triclinic TaAl2CaS6 in P-1, #2 | PET-OMat, harmonic, on a structure that the potential relaxed and DFT didn't | ratio of the lowest phonon gap's upper edge to its lower (1 if there is no gap) by a learned potential: 1 | zero-point energy by a learned potential: 44.7 meV per atom | vibrational entropy at 298 K by a learned potential: 277 J/(mol K)
hexagonal Sn5Ti6 in P6_3/mmc, #194 | a learned potential, harmonic, on a structure that the potential relaxed and DFT didn't | ratio of the lowest phonon gap's upper edge to its lower (1 if there is no gap) by a learned potential: 1 | zero-point energy by a learned potential: 31.5 meV per atom | vibrational entropy at 298 K by a learned potential: 366 J/(mol K)
tetragonal ordered In0.5Ga0.5Pb in P4/nmm, #129 | a learned potential, harmonic, on a structure that the potential relaxed and DFT didn't | ratio of the lowest phonon gap's upper edge to its lower (1 if there is no gap) by a learned potential: 1 | zero-point energy by a learned potential: 11.1 meV per atom | vibrational entropy at 298 K by a learned potential: 119.8 J/(mol K)
trigonal Ag in P-3c1, #165 | a learned potential, harmonic, on a structure that the potential relaxed and DFT didn't | ratio of the lowest phonon gap's upper edge to its lower (1 if there is no gap) by a learned potential: 1 | zero-point energy by a learned potential: 21.2 meV per atom | vibrational entropy at 298 K by a learned potential: 42.1 J/(mol K) [measured: Ag (fcc, Fm-3m): standard entropy 42.6 J/(mol K) (298 K)]
trigonal Cd13Mg4Sr7As16 in P3m1, #156, element: Mg | a learned potential, harmonic, on a structure that the potential relaxed and DFT didn't | ratio of the lowest phonon gap's upper edge to its lower (1 if there is no gap) by a learned potential: 1.07 | zero-point energy by a learned potential: 24.4 meV per atom | vibrational entropy at 298 K by a learned potential: 1588 J/(mol K) | mean frequency of Mg's vibrations by a learned potential: 185 cm⁻¹ | root-mean-square displacement of Mg along one axis at 298 K by a learned potential: 0.181 Å
Cr2TiO5 in C2/c | a learned potential, harmonic, on a structure that the potential relaxed and DFT didn't | ratio of the lowest phonon gap's upper edge to its lower (1 if there is no gap) by a learned potential: 1 | zero-point energy by a learned potential: 77.4 meV per atom | vibrational entropy at 298 K by a learned potential: 114.4 J/(mol K)
monoclinic WAsO4 in C2/m, #12 | PET-MAD, harmonic, on a structure that the potential relaxed and DFT didn't | ratio of the lowest phonon gap's upper edge to its lower (1 if there is no gap) by a learned potential: 1.17 | zero-point energy by a learned potential: 66.0 meV per atom | vibrational entropy at 298 K by a learned potential: 132.0 J/(mol K)
tetragonal TiBaN2 in P4/nmm, #129 | a learned potential, harmonic, on a structure that the potential relaxed and DFT didn't | ratio of the lowest phonon gap's upper edge to its lower (1 if there is no gap) by a learned potential: 1.02 | zero-point energy by a learned potential: 62.0 meV per atom | vibrational entropy at 298 K by a learned potential: 88.4 J/(mol K)